Calculated properties

With DFT-PBEsol, we obtain for MoWCo4 (space group F-43m) a volume of the conventional unit cell of 278.2 Å³, a number of formula units Z of 4 and a volume per atom of 11.59 Å³. With DFT (r2SCAN), we obtain for Ag2LaZn9 (space group R-3m) a volume of the conventional unit cell (hexagonal axes) of 591.1 Å³ and a number of formula units Z of 3. With DFT-PBEsol, we obtain for Ge7STe6 (space group R-3m) a volume of the conventional unit cell (hexagonal axes, Z = 3) of 1036 Å³. Calculations on Ta3V2W (space group Cmmm) with r2SCAN+SOC yield a volume of the conventional unit cell (Z = 2) of 193.4 Å³ and a volume per atom of 16.11 Å³. With PET-OMAD-S+D3(BJ) (machine-learned potential), we obtain for BrRhTe (space group C2/m) (remark: doubtful: it relaxed to a cell whose proportions differ from the given one's by over 8%) a volume of the conventional unit cell of 266.4 Å³ and a number of atoms in the cell of 12. Calculations on Nb2V2CN3 (space group Imm2) with r2SCAN+rVV10 yield a volume of the conventional unit cell of 157.4 Å³ and a number of formula units Z of 2. With DFT (LDA), we obtain for zinc blende gallium(III) antimonide (space group F-43m) a volume of the conventional unit cell (8 atoms) of 222.1 Å³ and a volume per atom of 27.77 Å³. With DFT (r2SCAN), we obtain for C3Mo4N3Ta2 (space group Amm2) a volume of the conventional unit cell of 250.6 Å³ and a number of atoms in the cell of 24.